Calculated properties

Task: estimate the r2SCAN+U shifted to the HSE06 gap result for rhombohedral SrFe2O(BO3)2 [R32, No. 155].
Answer: long-wavelength refractive index 1.68, optical permittivity ε_opt 2.81, index of refraction n for 589 nm light 1.71, long-wavelength Δn 0.080, birefringence (λ = 589 nm) 0.097 and Abbe coefficient 27

Q: What does HISS give for monoclinic Sn2MgO2Cl2 [C2/m, No. 12]?
A: The computed lowest direct bandgap is 3.774 eV.